DFT results

r2SCAN+rVV10 predicts that Ti2Ta2Hg2C3 (P-3m1, trigonal) has a unit cell volume of 123.0 Å³ and a number of atoms in the cell of 9. PBE gives CdAg (Pm-3m, cubic) (remark: doubtful) a unit cell volume of 39.03 Å³, a number of atoms in the cell of 2 and a volume per atom of 19.51 Å³. MACE-MPA-0 (machine-learned potential) predicts that FeRh2In (P4/mmm) has a unit cell volume (4 atoms) of 61.49 Å³ and a volume per atom of 15.37 Å³. PBEsol gives AgCuHgGeSe4 (C2, monoclinic) a unit cell volume of 388.5 Å³ and a number of formula units Z of 2.